## Ta$_3$GeC (#63)
r2SCAN meta-GGA results
elastic constant (C11): 373 GPa
elastic constant (C12): 182 GPa
elastic constant (C13): 178 GPa
elastic constant (C22): 317 GPa
elastic constant (C23): 173 GPa
elastic constant (C33): 457 GPa

## ZnCr$_2$F$_{12}$ (#2)
r2SCAN+U+rVV10 results
elastic constant (C45): -3.2 GPa
elastic constant (C46): -0.8 GPa
elastic constant (C56): 4.7 GPa

## CeP$_5$ (#11)
r2SCAN meta-GGA results
elastic constant (C11): 72.6 GPa
elastic constant (C12): 26.0 GPa
elastic constant (C13): 30.0 GPa
elastic constant (C22): 156 GPa
elastic constant (C23): 22.8 GPa
elastic constant (C33): 124 GPa

## SrCa2YTe4 (P2/m)
r2SCAN+rVV10 results
elastic constant (C11): 81.6 GPa
elastic constant (C12): 23.3 GPa
elastic constant (C13): 32.4 GPa
elastic constant (C22): 81.5 GPa
elastic constant (C23): 33.9 GPa
elastic constant (C33): 72.0 GPa

## K3Pb2Cl8 (P-1)
r2SCAN+rVV10 results
elastic constant (C45): 0.6 GPa
elastic constant (C46): -0.2 GPa
elastic constant (C56): -1.7 GPa

## Zr$_5$Si$_4$ (#193)
r2SCAN meta-GGA results
elastic constant (C11): 271 GPa
elastic constant (C12): 74.6 GPa
elastic constant (C13): 72.6 GPa
elastic constant (C33): 237 GPa
elastic constant (C44): 89.2 GPa

## Ba2ScInO6 (Fm-3m)
r2SCAN meta-GGA results
elastic constant (C11): 222 GPa
elastic constant (C12): 68.5 GPa
elastic constant (C44): 36.0 GPa

## BiScIrO$_6$ (#163)
r2SCAN meta-GGA results
elastic constant (C11): 233 GPa
elastic constant (C12): 104 GPa
elastic constant (C13): 89.5 GPa
elastic constant (C33): 137 GPa
elastic constant (C44): 74.3 GPa
elastic constant (C15): 15.0 GPa

## Sc$_4$SnAsTe$_2$ (#10)
r2SCAN meta-GGA results
elastic constant (C11): 128 GPa
elastic constant (C12): 39.0 GPa
elastic constant (C13): 46.7 GPa
elastic constant (C22): 125 GPa
elastic constant (C23): 47.2 GPa
elastic constant (C33): 114 GPa

## SSeSn₃Te (P2₁/m)
r2SCAN+rVV10 results
elastic constant (C44): 23.9 GPa
elastic constant (C55): 14.9 GPa
elastic constant (C66): 23.8 GPa
elastic constant (C15): 4.8 GPa
elastic constant (C25): -4.9 GPa
elastic constant (C35): -3.8 GPa

## MnPt$_5$ (#12)
r2SCAN meta-GGA results
elastic constant (C11): 348 GPa
elastic constant (C12): 195 GPa
elastic constant (C13): 174 GPa
elastic constant (C22): 324 GPa
elastic constant (C23): 175 GPa
elastic constant (C33): 377 GPa

## ZrRh$_5$ (#65)
r2SCAN meta-GGA results
elastic constant (C11): 360 GPa
elastic constant (C12): 186 GPa
elastic constant (C13): 186 GPa
elastic constant (C22): 351 GPa
elastic constant (C23): 177 GPa
elastic constant (C33): 360 GPa

## VCr$_2$Ir$_5$ (#71)
r2SCAN meta-GGA results
elastic constant (C11): 592 GPa
elastic constant (C12): 82.6 GPa
elastic constant (C13): 200 GPa
elastic constant (C22): 558 GPa
elastic constant (C23): 208 GPa
elastic constant (C33): 471 GPa

## SnBiP (C2/m)
r2SCAN+rVV10 results
elastic constant (C44): 10.0 GPa
elastic constant (C55): 25.1 GPa
elastic constant (C66): 22.6 GPa
elastic constant (C15): 14.1 GPa
elastic constant (C25): 7.2 GPa
elastic constant (C35): -22.7 GPa

## La$_2$CoPdO$_6$ (#14)
r2SCAN+U results
elastic constant (C46): 5.3 GPa

## CrSnO2 (P63/mmc)
r2SCAN+U results
elastic constant (C11): 270 GPa
elastic constant (C12): 102 GPa
elastic constant (C13): 62.6 GPa
elastic constant (C33): 353 GPa
elastic constant (C44): 35.0 GPa

## C$_{20}$H$_{20}$MnN$_2$O$_8$ (#2)
r2SCAN+rVV10 results
elastic constant (C11): 29.3 GPa
elastic constant (C12): 12.4 GPa
elastic constant (C13): 16.0 GPa
elastic constant (C22): 24.5 GPa
elastic constant (C23): 22.8 GPa
elastic constant (C33): 69.3 GPa

## BaMg$_4$Ga (#51)
r2SCAN meta-GGA results
elastic constant (C44): 28.0 GPa
elastic constant (C55): 10.4 GPa
elastic constant (C66): 40.4 GPa

## Y$_2$ZrS$_5$ (#62)
r2SCAN meta-GGA results
elastic constant (C11): 131 GPa
elastic constant (C12): 67.4 GPa
elastic constant (C13): 56.1 GPa
elastic constant (C22): 171 GPa
elastic constant (C23): 57.5 GPa
elastic constant (C33): 151 GPa

## Pd$_2$Ge (#129)
r2SCAN meta-GGA results
elastic constant (C11): 193 GPa
elastic constant (C12): 143 GPa
elastic constant (C13): 121 GPa
elastic constant (C33): 295 GPa
elastic constant (C44): 33.4 GPa
elastic constant (C66): 70.2 GPa

## Y$_2$Rh$_2$Sb (#71)
r2SCAN meta-GGA results
elastic constant (C44): 13.2 GPa
elastic constant (C55): 29.5 GPa
elastic constant (C66): 43.9 GPa

## Ca$_2$MgRhO$_6$ (#12)
r2SCAN meta-GGA results
elastic constant (C46): -8.9 GPa

## TaNb2W8 (C2/m)
r2SCAN meta-GGA results
elastic constant (C44): 110 GPa
elastic constant (C55): 117 GPa
elastic constant (C66): 111 GPa
elastic constant (C15): -12.7 GPa
elastic constant (C25): 0.0 GPa
elastic constant (C35): 14.2 GPa

## C$_7$H$_{11}$NO$_4$S (#2)
r2SCAN+rVV10 results
elastic constant (C11): 19.8 GPa
elastic constant (C12): 12.9 GPa
elastic constant (C13): 5.9 GPa
elastic constant (C22): 30.0 GPa
elastic constant (C23): 9.7 GPa
elastic constant (C33): 39.9 GPa